Compound	Space group	Functional	Result
Sr2Ca(BO3)2	C2/m	HSE06 hybrid DFT	calculated direct band gap 5.69 eV; calculated fundamental gap including spin–orbit effects 5.69 eV
indium orthotantalate	Pnc2, no. 30	HSE06 hybrid DFT	calculated direct band gap 5.18 eV; calculated fundamental gap including spin–orbit effects 5.08 eV; calculated smallest direct gap including spin–orbit coupling (SOC) 5.17 eV
Co1 O7 Sr3 Ta1	Fmm2, no. 42	HSE06 hybrid DFT	calculated direct band gap 2.54 eV; calculated fundamental gap including spin–orbit effects 1.93 eV
P1 S1 Se3 Y1	P-1, no. 2	HSE06 hybrid DFT	calculated direct band gap 2.23 eV; calculated fundamental gap including spin–orbit effects 2.14 eV